DFT results

When Mo2VSe2Te4 in P3m1, trigonal is calculated with r2SCAN+rVV10, the unit cell volume (Z = 1) is 223.1 Å³.
We ran DFT-HSE06 on Hg2Na2TeSe in C2/m, monoclinic (remark: doubtful: it relaxed to a cell whose proportions differ from the given one's by over 8%) and found that its unit cell volume is 800.5 Å³ and its number of formula units Z is 4.